Simulation summary

Within DFT (r2SCAN), Ti3Co4 in I4/mmm is found to have a conventional cell volume (14 atoms) of 185.5 Å³ and a volume per atom of 13.25 Å³.
BiCuS in Pnma was studied in r2SCAN+rVV10, where its conventional cell volume (Z = 4) equals 280.7 Å³.
Lu5CSe4 in I4/m was studied in DFT (r2SCAN), where its conventional cell volume equals 416.8 Å³ and its number of atoms in the cell equals 20.
Within r2SCAN+rVV10, C17H18Br2N2O in C2/c is found to have a conventional cell volume (160 atoms) of 1570 Å³ and a volume per atom of 9.810 Å³.
Cu6Zn2Ge in P-1 was studied in DFT (PBEsol), where its conventional cell volume equals 109.5 Å³ and its number of atoms in the cell equals 9.
SnGe2Se3 in P-3m1 was studied in DFT (r2SCAN), where its conventional cell volume (Z = 1) equals 142.9 Å³.
Ga2Al3Sb5 in Imm2 was studied in DFT (r2SCAN), where its conventional cell volume equals 585.7 Å³, its number of formula units Z equals 2 and its volume per atom equals 29.28 Å³.
Within hybrid DFT (HSE06), NiCu7 in Fm-3m is found to have a conventional cell volume of 375.1 Å³ and a number of atoms in the cell of 32.
Within optB88-vdW, calcium peroxide in Immm is found to have a conventional cell volume of 77.86 Å³ and a number of formula units Z of 2.
Within MACE-MPA-0 (machine-learned potential), NiAs-type titanium arsenide is found to have a conventional cell volume of 72.34 Å³, a number of formula units Z of 2 and a volume per atom of 18.08 Å³.
CeIr3 in R-3m was studied in DFT (r2SCAN), where its conventional cell volume (hexagonal axes) equals 642.3 Å³ and its number of atoms in the cell equals 36.
Al2O2ClF in P21/m was studied in vdW-DF-cx, where its conventional cell volume equals 161.4 Å³ and its number of formula units Z equals 2.
CsRbHCl in R3m was studied in SevenNet-l3i5 (machine-learned potential), where its conventional cell volume (hexagonal axes) equals 437.2 Å³ and its number of formula units Z equals 3.
NbWV2Ge2 in P4mm was studied in DFT (r2SCAN), where its conventional cell volume (Z = 1) equals 89.24 Å³.
zinc blende aluminum nitride was studied in MEAM (force field), where its conventional cell volume equals 83.17 Å³ and its number of formula units Z equals 4.
Within PBEsol+D3, Ba4SeS3 in Pm-3m is found to have a conventional cell volume of 258.1 Å³ and a number of formula units Z of 1.
Within MACE-MPA-0 (machine-learned potential), Ti2PdCu in Pmm2 is found to have a conventional cell volume of 60.04 Å³ and a number of atoms in the cell of 4.
MnIrCo4 in F-43m was studied in SevenNet-l3i5 (machine-learned potential), where its conventional cell volume equals 286.3 Å³, its number of atoms in the cell equals 24 and its volume per atom equals 11.93 Å³.
Ca2TaO3 in C2/m was studied in hybrid DFT (HSE06), where its conventional cell volume equals 146.1 Å³ and its number of atoms in the cell equals 12.
Within hybrid DFT (HSE06), Ni8N in Fm-3m (remark: doubtful) is found to have a conventional cell volume (Z = 4) of 383.9 Å³.
SrZn2O3 in Immm was studied in r2SCAN+rVV10, where its conventional cell volume equals 146.0 Å³ and its number of atoms in the cell equals 12.
Within DFT (r2SCAN), YAuSi in P-6m2 is found to have a conventional cell volume of 62.34 Å³ and a number of formula units Z of 1.
Within MACE-MPA-0 (machine-learned potential), Mg3Cu2O5 in Immm is found to have a conventional cell volume (20 atoms) of 193.5 Å³ and a volume per atom of 9.675 Å³.
Within DFT (r2SCAN), Sc9Ge3N5 in P-62m is found to have a conventional cell volume (34 atoms) of 510.7 Å³.